Calculated properties

ordered CaHf0.5Ti0.5N2 (P2/m, no. 10) | r2SCAN meta-GGA | effective mass of electrons 0.35 m₀